## SrMn₃HfN₅ (R3m)
r2SCAN results
unit-cell volume (hexagonal axes): 336.9 Å³
number of formula units Z: 3

## LaY₃Ag₄O₄ (I4mm)
MACE-MPA-0 (machine-learned potential) results
unit cell volume (24 atoms): 466.1 Å³

## InGa₂Sb₃ (C222)
PET-MAD-S 1.6+D3(BJ) (machine-learned potential) results
unit cell volume (24 atoms): 728.9 Å³
volume per atom: 30.37 Å³

## TiSeF₈ (P2₁)
r²SCAN+rVV10 results
unit cell volume: 282.2 Å³
number of atoms in the cell: 20

## In₆P₃NSb₂ (P3m1)
HISS results
unit-cell volume (12 atoms): 314.2 Å³

## K₃Au₃Bi₂ (R3̄m)
r²SCAN+rVV10 results
volume of the conventional unit cell (hexagonal axes, Z = 3): 722.2 Å³

## Mg2GeS4 (Fd-3m)
r2SCAN results
volume of the unit cell (Z = 8): 1095 Å³

## PbSn2Te3 (Immm)
r2SCAN results
conventional cell volume (Z = 2): 398.4 Å³
volume per atom: 33.20 Å³

## wurtzite ZnSe
PBE+D3(BJ) results
unit cell volume: 93.17 Å³
number of atoms in the cell: 4

## TiIrGe (Pnma)
LDA results
volume of the conventional unit cell (Z = 4): 178.0 Å³

## Ni₂Ta₉S₆ (P6̄2m)
r2SCAN results
conventional cell volume (17 atoms): 301.9 Å³

## BiNi2GaO6 (R3)
MACE-MPA-0 (machine-learned potential) results
unit cell volume (hexagonal axes, Z = 3): 336.7 Å³